r2SCAN meta-GGA run on huanzalaite (MgO4W), neutral O vacancy, site 4g at 0.28 0.39 0.06, O-rich finished: E_form = 5.58 eV
GGA-PBEsol run on F6NaPdTl2 (space group I4/mmm), neutral native Pd interstitial, 30-atom cell, from the pure elements finished: E_form = 1.66 eV
r2SCAN+rVV10 run on As2La4SeSi (space group P2/m), neutral La vacancy, site 2n at 0.25 0.5 0.25, La-rich finished: E_form = 5.30 eV
PET-MAD-S 1.6 (machine-learned potential) run on CdPb3Sn2Te6 (space group Pm), neutral Sn vacancy (site 2 of 2), 24-atom cell, from the pure elements finished: E_form = 0.88 eV
r2SCAN meta-GGA run on Al2In3N5 (space group R-3m), neutral antisite In on the Al sublattice, 70-atom cell, from the pure elements finished: E_form = 2.94 eV
r2SCAN meta-GGA run on SrCu2Sb2 (space group P4/nmm), neutral Cu vacancy, site 2a at 0.75 0.25 0, Cu-rich finished: E_form = 0.15 eV
LAK run on B4InPSb4 (space group I-4), neutral native In interstitial, 30-atom cell, from the pure elements (remark: doubtful: it includes the strain energy of another functional's geometry) finished: E_form = 5.58 eV
GGA-PBEsol run on GeNTi3 (space group Cmcm), neutral Ti vacancy (14-fold site), 30-atom cell, from the pure elements finished: E_form = 3.40 eV
PET-OMat-S+D3(BJ) (machine-learned potential) run on GaInSe2 (space group P3m1), neutral Se vacancy (site 4 of 4), 32-atom cell, from the pure elements finished: E_form = 2.97 eV
MS-B86bl run on Sc4ZrCu5 (space group P4/mmm), neutral Sc-on-Zr antisite, 40-atom cell, from the pure elements (remark: doubtful: it includes the strain energy of another functional's geometry) finished: E_form = -0.30 eV
GGA-PBEsol run on C2HfTa (space group R-3m), neutral Hf vacancy, 28-atom cell, from the pure elements finished: E_form = 6.60 eV
GGA-PBEsol run on HfMo2N3 (space group P6_322), neutral O interstitial, 36-atom cell, from the pure elements finished: E_form = 2.64 eV